Computed values

## cubic PdCs2F6 [No. 225], p-type carriers
HSE06+SOC results
remark: The holes are so heavy that they may hop rather than move in bands, which the calculation assumes
highest power factor over relaxation time (300 K): 3.6 ×10¹⁰ W/(m K² s)
highest power factor over relaxation time (600 K): 6.6 ×10¹⁰ W/(m K² s)
highest power factor over relaxation time (900 K): 7.2 ×10¹⁰ W/(m K² s)

## Y2VO4(AsO4) [I-4m2], electrons
r2SCAN+SOC results
highest power factor over relaxation time (300 K): 5.5 ×10¹⁰ W/(m K² s)
highest power factor over relaxation time (600 K): 11 ×10¹⁰ W/(m K² s)
highest power factor over relaxation time (900 K): 13 ×10¹⁰ W/(m K² s)

## orthorhombic CdCa2P2 [No. 36], p-type carriers
r2SCAN+SOC results
highest power factor over relaxation time (with a coefficient of at least 100 microvolt per K, 300 K): 3.7 ×10¹⁰ W/(m K² s)
highest power factor over relaxation time (with a coefficient of at least 100 microvolt per K, 600 K): 23 ×10¹⁰ W/(m K² s)

## KGaH2 [Cmcm], electrons
r2SCAN+SOC results
highest power factor over relaxation time (with a coefficient of at least 100 microvolt per K, 300 K): 4.8 ×10¹⁰ W/(m K² s)
highest power factor over relaxation time (with a coefficient of at least 100 microvolt per K, 600 K): 15 ×10¹⁰ W/(m K² s)
highest power factor over relaxation time (with a coefficient of at least 100 microvolt per K, 900 K): 33 ×10¹⁰ W/(m K² s)

## rhombohedral ErHCl [No. 166], p-type carriers
DFT-HSE06 results
highest power factor over relaxation time (300 K): 0.29 ×10¹⁰ W/(m K² s)
highest power factor over relaxation time (600 K): 0.83 ×10¹⁰ W/(m K² s)
highest power factor over relaxation time (900 K): 1.4 ×10¹⁰ W/(m K² s)

## Heusler AlVFe2, electron carriers
r2SCAN+SOC results
remark: The undoped crystal's own electrons and holes change the coefficient by 10 μV/K or more up to 10¹⁹ per cm³ at 300 K, up to 10²⁰ at 600 K and up to 10²⁰ at 900 K, and the second set's often at heavier doping and lower temperature too. Those values hang on the gap, and on giving electrons and holes the same relaxation time
highest power factor over relaxation time (300 K): 7.6 ×10¹⁰ W/(m K² s)
highest power factor over relaxation time (600 K): 20 ×10¹⁰ W/(m K² s)
highest power factor over relaxation time (900 K): 35 ×10¹⁰ W/(m K² s)

## cubic SrB6 [No. 221], electron carriers
r2SCAN+SOC results
remark: The undoped crystal's own electrons and holes change the coefficient by 10 μV/K or more up to 10¹⁹ per cm³ at 300 K, up to 10²⁰ at 600 K and up to 10²⁰ at 900 K, and the second set's often at heavier doping and lower temperature too. Those values, of which some even have their sign reversed, hang on the gap, and on giving electrons and holes the same relaxation time. r2SCAN usually makes a gap too narrow. HSE06 gives these bands a gap of 0.41 eV
highest power factor over relaxation time (300 K): 6.4 ×10¹⁰ W/(m K² s)
highest power factor over relaxation time (600 K): 17 ×10¹⁰ W/(m K² s)
highest power factor over relaxation time (900 K): 31 ×10¹⁰ W/(m K² s)

## orthorhombic Sn2In2CuAgS8 [No. 44], p-type carriers
r2SCAN+SOC results
remark: The undoped crystal's own electrons and holes change the coefficient by 10 μV/K or more up to 10¹⁸ per cm³ at 600 K and up to 10¹⁹ at 900 K, and the second set's often at heavier doping and lower temperature too. Those values, of which some even have their sign reversed, hang on the gap, and on giving electrons and holes the same relaxation time. r2SCAN usually makes a gap too narrow. HSE06 gives these bands a gap of 1.38 eV
highest power factor over relaxation time (300 K): 31 ×10¹⁰ W/(m K² s)
highest power factor over relaxation time (600 K): 37 ×10¹⁰ W/(m K² s)
highest power factor over relaxation time (900 K): 39 ×10¹⁰ W/(m K² s)

## 6H-MgRbH3, electron carriers
r2SCAN+SOC results
highest power factor over relaxation time (300 K): 2.7 ×10¹⁰ W/(m K² s)
highest power factor over relaxation time (600 K): 7.4 ×10¹⁰ W/(m K² s)
highest power factor over relaxation time (900 K): 13 ×10¹⁰ W/(m K² s)

## thortveitite-type Mg2As2O7 [No. 12], p-type carriers
HSE06+SOC results
highest power factor over relaxation time (300 K): 13 ×10¹⁰ W/(m K² s)
highest power factor over relaxation time (600 K): 25 ×10¹⁰ W/(m K² s)
highest power factor over relaxation time (900 K): 29 ×10¹⁰ W/(m K² s)

## orthorhombic InCuY2S4 [No. 63], electron carriers
r2SCAN+SOC results
remark: The undoped crystal's own electrons and holes change the coefficient by 10 μV/K or more up to 10¹⁸ per cm³ at 900 K, and the second set's often at heavier doping and lower temperature too. Those values hang on the gap, and on giving electrons and holes the same relaxation time. r2SCAN usually makes a gap too narrow. HSE06 gives these bands a gap of 1.35 eV
highest power factor over relaxation time (300 K): 7.8 ×10¹⁰ W/(m K² s)
highest power factor over relaxation time (600 K): 18 ×10¹⁰ W/(m K² s)
highest power factor over relaxation time (900 K): 28 ×10¹⁰ W/(m K² s)

## Na4P4O12·4H2O [P-1], holes
HSE06+SOC results
remark: The holes are so heavy that they may hop rather than move in bands, which the calculation assumes
highest power factor over relaxation time (300 K): 2.3 ×10¹⁰ W/(m K² s)
highest power factor over relaxation time (600 K): 2.1 ×10¹⁰ W/(m K² s)
highest power factor over relaxation time (900 K): 2.0 ×10¹⁰ W/(m K² s)

## C10H14CuIS2 [C2/m], holes
r2SCAN+SOC results
remark: The holes are so heavy that they may hop rather than move in bands, which the calculation assumes
highest power factor over relaxation time (300 K): 1.5 ×10¹⁰ W/(m K² s)
highest power factor over relaxation time (600 K): 1.2 ×10¹⁰ W/(m K² s)
highest power factor over relaxation time (900 K): 1.3 ×10¹⁰ W/(m K² s)

## tetragonal Sc2SiO5 [No. 141], p-type carriers
r2SCAN+SOC results
highest power factor over relaxation time (300 K): 27 ×10¹⁰ W/(m K² s)
highest power factor over relaxation time (600 K): 46 ×10¹⁰ W/(m K² s)
highest power factor over relaxation time (900 K): 52 ×10¹⁰ W/(m K² s)

## triclinic NaP15 [No. 2], electron carriers
HSE06+SOC results
highest power factor over relaxation time (300 K): 8.1 ×10¹⁰ W/(m K² s)
highest power factor over relaxation time (600 K): 18 ×10¹⁰ W/(m K² s)
highest power factor over relaxation time (900 K): 28 ×10¹⁰ W/(m K² s)

## Zn3N2 [Ia-3], holes
r2SCAN+SOC results
remark: The undoped crystal's own electrons and holes change the coefficient by 10 μV/K or more up to 10¹⁹ per cm³ at 300 K, up to 10²⁰ at 600 K and up to 10²⁰ at 900 K, and the second set's often at heavier doping and lower temperature too. Those values, of which some even have their sign reversed, hang on the gap, and on giving electrons and holes the same relaxation time. r2SCAN usually makes a gap too narrow. HSE06 gives these bands a gap of 0.93 eV
highest power factor over relaxation time (300 K): 19 ×10¹⁰ W/(m K² s)
highest power factor over relaxation time (600 K): 48 ×10¹⁰ W/(m K² s)
highest power factor over relaxation time (900 K): 72 ×10¹⁰ W/(m K² s)

## orthorhombic SnPtSe [No. 29], electron carriers
HSE06+SOC results
highest power factor over relaxation time (with a coefficient of at least 100 microvolt per K, 300 K): 8.1 ×10¹⁰ W/(m K² s)

## orthorhombic Ga2BaTe4 [No. 66], electron carriers
HSE06+SOC results
highest power factor over relaxation time (300 K): 2.1 ×10¹⁰ W/(m K² s)
highest power factor over relaxation time (600 K): 5.5 ×10¹⁰ W/(m K² s)
highest power factor over relaxation time (900 K): 10 ×10¹⁰ W/(m K² s)

## PdSnS [Pca21], electrons
r2SCAN+SOC results
remark: The undoped crystal's own electrons and holes change the coefficient by 10 μV/K or more up to 10¹⁸ per cm³ at 300 K, up to 10¹⁹ at 600 K and up to 10²⁰ at 900 K, and the second set's often at heavier doping and lower temperature too. Those values hang on the gap, and on giving electrons and holes the same relaxation time. r2SCAN usually makes a gap too narrow. HSE06 gives these bands a gap of 0.33 eV
highest power factor over relaxation time (300 K): 11 ×10¹⁰ W/(m K² s)
highest power factor over relaxation time (600 K): 34 ×10¹⁰ W/(m K² s)
highest power factor over relaxation time (900 K): 59 ×10¹⁰ W/(m K² s)

## nalipoite (Li2NaPO4), p-type carriers
HSE06+SOC results
remark: The holes are so heavy that they may hop rather than move in bands, which the calculation assumes
highest power factor over relaxation time (300 K): 15 ×10¹⁰ W/(m K² s)

## Ga3AlN4 [Cm], holes
HSE06+SOC results
highest power factor over relaxation time (300 K): 14 ×10¹⁰ W/(m K² s)
highest power factor over relaxation time (600 K): 41 ×10¹⁰ W/(m K² s)
highest power factor over relaxation time (900 K): 67 ×10¹⁰ W/(m K² s)

## Ba2P2S6 [P21/c], holes
r2SCAN+SOC results
highest power factor over relaxation time (300 K): 14 ×10¹⁰ W/(m K² s)
highest power factor over relaxation time (600 K): 20 ×10¹⁰ W/(m K² s)
highest power factor over relaxation time (900 K): 23 ×10¹⁰ W/(m K² s)

## ullmannite-type IrBiS, electron carriers
r2SCAN+SOC results
remark: The undoped crystal's own electrons and holes change the coefficient by 10 μV/K or more up to 10¹⁸ per cm³ at 600 K and up to 10¹⁹ at 900 K, and the second set's often at heavier doping and lower temperature too. Those values hang on the gap, and on giving electrons and holes the same relaxation time. r2SCAN usually makes a gap too narrow. HSE06 gives these bands a gap of 1.20 eV
highest power factor over relaxation time (300 K): 21 ×10¹⁰ W/(m K² s)
highest power factor over relaxation time (600 K): 56 ×10¹⁰ W/(m K² s)
highest power factor over relaxation time (900 K): 83 ×10¹⁰ W/(m K² s)

## MgZnSe2 [R3m], holes
r2SCAN+SOC results
highest power factor over relaxation time (300 K): 8.3 ×10¹⁰ W/(m K² s)
highest power factor over relaxation time (600 K): 25 ×10¹⁰ W/(m K² s)
highest power factor over relaxation time (900 K): 49 ×10¹⁰ W/(m K² s)